First-principles data

Cr2Se3 [P-31c] by r²SCAN → modulus of rigidity 42.2 GPa, Young's modulus E 103 GPa, Poisson's ratio 0.22, volumetric mass density 5.53 g cm⁻³, modulus of hydrostatic compression 61.7 GPa, A_U 0.11 [measured: Cr2Se3 (M (monoclinic, I2/m), C2/m): density = 5.84 g/cm³ (X-ray density)]
Cs₃RbAu₂Bi₂ [Pm] by vdW-DF-cx (remark: doubtful: it includes the strain energy of another functional's geometry) → heat of formation -0.4 eV atom⁻¹
Zn₃V₄(PO₄)₆ [P-1] by r²SCAN+U → stiffness coefficient c45 -0.7 GPa, stiffness coefficient c46 1.9 GPa, stiffness coefficient c56 4.2 GPa
TiV5N3 [Cm] by r²SCAN → volumetric mass density 6.00 g cm⁻³, formation energy with respect to competing phases 23 meV per atom, E_coh 5.87 eV atom⁻¹, D(E_F) 0.46 per eV per atom
(1 0 3) BaMnBiF surface [P4/nmm], terminated by Ba over MnBiF, from the bulk band edges by r²SCAN+rVV10 → surface IP 3.5 eV
Sc2Ir5GeB2 [P4/mbm] by r²SCAN → unscreened Drude plasma frequency ħω_p 3.37 eV, lowest bare plasma energy over all polarisations 2.04 eV, lowest plasmon energy ħω_pl 21.82 eV, α_s (opaque sample) 49 %, visible light transmittance of a 10 nm film 21 %, bandwidth of hyperbolic dispersion 0.00 eV
TaV₃Pt₄ [Fmm2] by RPA@r²SCAN → mixing enthalpy with respect to Pmma VPt and Pmma TaPt -1.181 meV per atom
Sc₂HfN₃ [P-3m1] by AM05 → electronic DOS in a window of about ±0.2 eV centered on the Fermi energy 0.181 states/eV per atom
GePo [P2₁3] by HSE → calculated min. direct gap 0.79 eV
(1 0 0) Rb₂AgTaO₄ surface [P4/mmm] by r²SCAN → surface energy per unit area 0.6 J/m2
Sc₃PdGa [Cmcm] by r²SCAN → average volume of scandium atoms by Bader partitioning 13.9 Å^3, average volume of palladium atoms by Bader partitioning 28.2 Å^3, average volume of gallium atoms by Bader partitioning 26.2 Å^3
KHgCoCl6 [C2] by HSE → calculated band gap 2.3 eV
a-Hf₂Si₂N₂O₅, F on the N site, site-averaged by HSE (remark: this method missed its lab check in oxides; a learned potential made the glass; only 1 of 6 sites gave a value) → +2 → +1 charge transition level above the valence band top, atoms fixed in the relaxed structure of charge state +2 4.06 eV, vertical trap depth below the conduction band edge for q = +2 → +1 0.58 eV
MgIrAgAl [F-43m], in the MgIrRhAl lattice by HSE → wavenumber of the lowest-lying optical phonon at the Brillouin zone centre (negative if imaginary) 146.4 cm^-1
Cu₂Ga₂TeS₃ [C2], F on the Te site by r²SCAN with HSE06 band edges → (+1/−1) defect level above the top of the valence band 1.23 eV, (+1/−1) defect level below the bottom of the conduction band 0.54 eV
Mg₃SeS₂ [P-3m1] by PBE0 → calculated min. direct gap 4.54 eV, volumetric mass density 3.24 g cm⁻³, formation energy with respect to competing phases 16 meV per atom
Li₃PuCl₇ [Cm] by r²SCAN+rVV10 shifted to the HSE06 gap → n_∞ 1.82, electronic dielectric constant 3.32, n at 589 nm 1.93, optical anisotropy Δn in the long-wavelength limit 0.037, double refraction for 589 nm light 0.076, photon energy at which the direct absorption coefficient reaches 1 μm⁻¹ 2.34 eV
Sr₁₁Mg₂Si₁₀ [C2/m], neutral missing Sr atom, 2a site (0, 0, 0), Sr-rich conditions by r²SCAN → unrelaxed formation energy E_f 2.02 eV, ΔM_tot 0.0 μB
Ce₃Sn [Pm-3m] by r²SCAN → total magnetic moment per atom 1.2 μ_B/atom
Ti₅Cu₆Al [Immm], (010)-plane biaxial strain: +1.6% by GGA-PBEsol → cell volume per atom 14 Å³ per atom
ε-GaSe(0001) on a palmierite-type Ba₃V₂O₈(0001) substrate by r²SCAN+rVV10 → ideal work of separation (W_sep) 0.239 J/m2, closest atomic contact across the interface 3.50 Å, interface dipole 0.304 eV
ZnMn₁₁O₁₆ [C222] by r²SCAN+U → valence band effective density of states N_v at room temperature 2.8e+20 per cm³, spacing between the uppermost valence band and the next one of like spin 0.01 eV, separation of the valence-band edges of the two spin channels 0.08 eV
CdBeSe₂ [I-42d], electrons in the conduction band by HSE06 with spin–orbit coupling → Seebeck coefficient S at T = 600 K and doping concentration 1e+18 cm⁻³ -370 μV K⁻¹, Seebeck coefficient S at T = 600 K and doping concentration 1e+19 cm⁻³ -184 μV K⁻¹, Seebeck coefficient S at T = 600 K and doping concentration 1e+20 cm⁻³ -59 μV K⁻¹
L10 NiPt [P4/mmm], +2.4% biaxial strain in the (100) plane by HSE → cell volume per atom 14 Å³ per atom